First-principles data

At the r2SCAN level, MgCa₃O₄ in Cmmm (evaluated at temperature T = 300 K) shows a frequency ω at which the normalized cumulative κL of 100 nm grains reaches 50% of 138 cm^-1 and a frequency ω at which the normalized cumulative κL of 100 nm grains reaches 90% of 342 cm^-1.

At the r2SCAN level, GaCo₂V₂Sb in I4̄2d (evaluated at temperature T = 300 K) shows a frequency ω at which the normalized cumulative κL of 100 nm grains reaches 50% of 92 cm^-1 and a frequency ω at which the normalized cumulative κL of 100 nm grains reaches 90% of 212 cm^-1.

According to r2SCAN+U, orthorhombic FeLaO₃ (evaluated at temperature T = 600 K) has a frequency ω at which the normalized cumulative κL of 100 nm grains reaches 50% of 66 cm^-1 and a frequency ω at which the normalized cumulative κL of 100 nm grains reaches 90% of 343 cm^-1.

According to r2SCAN+U, cadmium ferrite (Fe₂CdO₄) (evaluated at temperature T = 600 K) has a frequency ω at which the normalized cumulative κL of 100 nm grains reaches 50% of 74 cm^-1 and a frequency ω at which the normalized cumulative κL of 100 nm grains reaches 90% of 229 cm^-1.

At the r2SCAN level, pyrite-type GeN₂ (evaluated at temperature T = 300 K) shows a frequency ω at which the normalized cumulative κL of 100 nm grains reaches 50% of 182 cm^-1 and a frequency ω at which the normalized cumulative κL of 100 nm grains reaches 90% of 363 cm^-1.

According to r2SCAN, CuLiO in I4/mmm (evaluated at temperature T = 300 K) has a frequency ω at which the normalized cumulative κL of 100 nm grains reaches 50% of 75 cm^-1 and a frequency ω at which the normalized cumulative κL of 100 nm grains reaches 90% of 249 cm^-1.

According to r2SCAN, PbFCl-type SrClF (evaluated at temperature T = 600 K) has a frequency ω at which the normalized cumulative κL of 100 nm grains reaches 50% of 80 cm^-1 and a frequency ω at which the normalized cumulative κL of 100 nm grains reaches 90% of 239 cm^-1.

At the r2SCAN+rVV10 level, Ge₃TeSe₂ in P3m1 (evaluated at temperature T = 600 K) shows a frequency ω at which the normalized cumulative κL of 100 nm grains reaches 50% of 58 cm^-1 and a frequency ω at which the normalized cumulative κL of 100 nm grains reaches 90% of 126 cm^-1.

According to r2SCAN, InMg₂BiO₆ in R3 (evaluated at temperature T = 600 K) has a frequency ω at which the normalized cumulative κL of 100 nm grains reaches 50% of 77 cm^-1 and a frequency ω at which the normalized cumulative κL of 100 nm grains reaches 90% of 142 cm^-1.

According to r2SCAN, Gd3Cu3Sb4 in I-43d (at 300 K) has a frequency ω at which the normalized cumulative κL of 100 nm grains reaches 50% of 49 cm^-1 and a frequency ω at which the normalized cumulative κL of 100 nm grains reaches 90% of 121 cm^-1.

According to r2SCAN+rVV10, AgCdAlTe3 in Cm (at 300 K) has a frequency ω at which the normalized cumulative κL of 100 nm grains reaches 50% of 34 cm^-1 and a frequency ω at which the normalized cumulative κL of 100 nm grains reaches 90% of 99 cm^-1.

At the r2SCAN level, ilmenite-type SnCaO₃ (evaluated at temperature T = 300 K) shows a frequency ω at which the normalized cumulative κL of 100 nm grains reaches 50% of 93 cm^-1 and a frequency ω at which the normalized cumulative κL of 100 nm grains reaches 90% of 234 cm^-1.

According to r2SCAN, Li2BeSiS4 in I-4 (at 600 K) has a frequency ω at which the normalized cumulative κL of 100 nm grains reaches 50% of 89 cm^-1 and a frequency ω at which the normalized cumulative κL of 100 nm grains reaches 90% of 199 cm^-1.

At the r2SCAN level, Gd₂Si₂O₇ in C2/m (evaluated at temperature T = 300 K) shows a frequency ω at which the normalized cumulative κL of 100 nm grains reaches 50% of 79 cm^-1 and a frequency ω at which the normalized cumulative κL of 100 nm grains reaches 90% of 324 cm^-1.

According to r2SCAN, Ba2SiO2S2 in P21/m (at 600 K) has a frequency ω at which the normalized cumulative κL of 100 nm grains reaches 50% of 46 cm^-1 and a frequency ω at which the normalized cumulative κL of 100 nm grains reaches 90% of 186 cm^-1.

At the r2SCAN level, Y3MnGaS7 in P63 (at 600 K) shows a frequency ω at which the normalized cumulative κL of 100 nm grains reaches 50% of 45 cm^-1 and a frequency ω at which the normalized cumulative κL of 100 nm grains reaches 90% of 120 cm^-1.

According to r2SCAN, CuBiO₃ in Pnma (evaluated at temperature T = 600 K) has a frequency ω at which the normalized cumulative κL of 100 nm grains reaches 50% of 53 cm^-1 and a frequency ω at which the normalized cumulative κL of 100 nm grains reaches 90% of 302 cm^-1.

At the r2SCAN level, Sc₂SiS in R3̄m (evaluated at temperature T = 300 K) shows a frequency ω at which the normalized cumulative κL of 100 nm grains reaches 50% of 144 cm^-1 and a frequency ω at which the normalized cumulative κL of 100 nm grains reaches 90% of 222 cm^-1.

At the r2SCAN+rVV10 level, Mn₃PSe₈ in R3̄m (evaluated at temperature T = 600 K) shows a frequency ω at which the normalized cumulative κL of 100 nm grains reaches 50% of 63 cm^-1 and a frequency ω at which the normalized cumulative κL of 100 nm grains reaches 90% of 120 cm^-1.

At the r2SCAN+U level, CoLiF₄ in P2₁/c (evaluated at temperature T = 300 K) shows a frequency ω at which the normalized cumulative κL of 100 nm grains reaches 50% of 96 cm^-1 and a frequency ω at which the normalized cumulative κL of 100 nm grains reaches 90% of 217 cm^-1.

According to r2SCAN, PtCuBa₃O₆ in C2/c (evaluated at temperature T = 600 K) has a frequency ω at which the normalized cumulative κL of 100 nm grains reaches 50% of 58 cm^-1 and a frequency ω at which the normalized cumulative κL of 100 nm grains reaches 90% of 179 cm^-1.

At the r2SCAN level, AcOBr in P4/nmm (evaluated at temperature T = 300 K) shows a frequency ω at which the normalized cumulative κL of 100 nm grains reaches 50% of 69 cm^-1 and a frequency ω at which the normalized cumulative κL of 100 nm grains reaches 90% of 323 cm^-1.

At the r2SCAN level, ZnBaOS in Cmcm (evaluated at temperature T = 300 K) shows a frequency ω at which the normalized cumulative κL of 100 nm grains reaches 50% of 61 cm^-1 and a frequency ω at which the normalized cumulative κL of 100 nm grains reaches 90% of 218 cm^-1.

According to r2SCAN, K2NiF4-type Ca₂SiO₄ in I4/mmm (evaluated at temperature T = 300 K) has a frequency ω at which the normalized cumulative κL of 100 nm grains reaches 50% of 168 cm^-1 and a frequency ω at which the normalized cumulative κL of 100 nm grains reaches 90% of 482 cm^-1.